When B5AlN3Sb3 (Pm) is calculated with PBE, the unit cell volume is 183.4 Å³, the number of formula units Z is 1 and the volume per atom is 15.29 Å³.
We ran HSE06 on Ta2TiNb12 (I4/m) and found that its unit cell volume (30 atoms) is 534.0 Å³ and its volume per atom is 17.80 Å³.
When Al2Cu (P4/mmm) is calculated with PBEsol, the unit cell volume is 47.59 Å³ and the number of atoms in the cell is 3.
We ran RPBE+D3 on zinc-blende GaAs (F-43m) and found that its unit cell volume is 189.0 Å³, its number of atoms in the cell is 8 and its volume per atom is 23.63 Å³.
When Y2AsPO6 (R3m) is calculated with r2SCAN, the unit cell volume (hexagonal axes) is 512.9 Å³ and the number of atoms in the cell is 30.
We ran PBE+U on CuMnTiO4 (Imma) and found that its unit cell volume is 315.3 Å³ and its number of atoms in the cell is 28.
When AlN (F-43m) is calculated with PBE+D3(BJ), the unit cell volume is 83.15 Å³ and the number of formula units Z is 4.
When inverse Heusler Mn2NiIn is calculated with r2SCAN, the unit cell volume (16 atoms) is 238.2 Å³ and the volume per atom is 14.89 Å³.
We ran rev-vdW-DF2 on Cd3ZnS4 (P3m1) and found that its unit cell volume (8 atoms) is 195.6 Å³.
We ran PBEsol on Si4GeC3 (P-43m) and found that its unit cell volume is 101.6 Å³ and its number of atoms in the cell is 8.
When Fe2CoIr5 (I4/mmm) is calculated with r2SCAN, the unit cell volume (Z = 2) is 214.9 Å³.
We ran MACE-MPA-0 (machine-learned potential) on ZrTaSi4 (Pm) and found that its unit cell volume is 93.98 Å³ and its number of atoms in the cell is 6.